tetragonal CaRuFeP₂ (calcium ruthenium iron phosphide) [I-4m2]
functional: WC
computed band gap: 0.00 eV

cubic La₆Ni₆P₁₇ (lanthanum nickel phosphide) [I-43m], (211) surface plane, top layer 2 P, then La
functional: r2SCAN
work function: 3.71 eV

orthorhombic Ba₁₂CaAg₅ intermetallic [Immm]
functional: r2SCAN
volume: 47.8 Å³ per atom

tetragonal tantalum dioxide [I4₁/a], at 600 K
functional: r2SCAN
lattice thermal conductivity within one 100 nm grain (a): 2.7 W/(m K)
lattice thermal conductivity within one 100 nm grain (b): 2.7 W/(m K)
lattice thermal conductivity within one 100 nm grain (c): 3.2 W/(m K)

Ba₂ZrS₄ (001) (I4/mmm)/calcium peroxide (001) (I4/mmm) junction
functional: r²SCAN+rVV10 with HSE06 band edges
valence offset (film less substrate): 1.19 eV
conduction offset (film less substrate): -2.55 eV

Ho5BTe4 [I4]
functional: r2SCAN
remark: 4f moments left out
net moment: 0.00 μB per atom

monoclinic Ta₂IrNi₈ intermetallic [C2/m], +1.5% biaxial strain in the (001) plane
functional: PET-OMat-S (machine-learned potential)
energy relative to the unstrained cell: 5.925 meV/atom
mean in-plane stress, positive in tension: 5.032 GPa

HP2-SiS2 [P21/c], P on S's site, site 4e at 0.41 0.14 0.58
functional: r²SCAN with HSE06 band edges
unpaired electrons (charge +1): 0.00
unpaired electrons (charge 0): 1
unpaired electrons (charge -1): 0.00